Calculated properties

Compound; Symmetry; System; Functional; Remark; Result
Cs₃ZnH₅; I4/mcm, #140; In dopant on a Zn site, in equilibrium with the phases into which the crystal would decompose; r2SCAN with HSE06 band edges; further charges may be stable; "formation energy (charge +1, Fermi level at VBM) -0.70 eV; formation energy (charge 0, Fermi level at VBM) 2.00 eV; formation energy (charge -1, Fermi level at VBM) 4.64 eV"
KCa₄(BO₃)₃; Ama2, #40; O vacancy defect, site 4b at 0.25 0.03 0.59, in the growth that favours it most; r2SCAN with HSE06 band edges; further charges may be stable; "formation energy (charge +2, Fermi level at VBM) -5.82 eV; formation energy (charge +1, Fermi level at VBM) -2.05 eV; formation energy (charge 0, Fermi level at VBM) 1.59 eV; formation energy (charge -1, Fermi level at VBM) 7.42 eV; formation energy (charge -2, Fermi level at VBM) 13.50 eV"
Rb₃Pr₃P₄S₁₆; P1̄, #2; S vacancy defect, site 2i at 0.27 0.08 0.7, in the growth that favours it most; r2SCAN+rVV10 with HSE06 band edges; further charges may be stable; "formation energy (charge +2, Fermi level at VBM) -0.36 eV; formation energy (charge +1, Fermi level at VBM) 0.02 eV; formation energy (charge 0, Fermi level at VBM) 0.90 eV"
ZnAl2O4 spinel; Fd-3m; interstitial O, in the growth that favours it most; r2SCAN with HSE06 band edges; -; "formation energy (charge +1, Fermi level at VBM) 2.88 eV; formation energy (charge 0, Fermi level at VBM) 3.92 eV; formation energy (charge -1, Fermi level at VBM) 7.79 eV; formation energy (charge -2, Fermi level at VBM) 12.31 eV"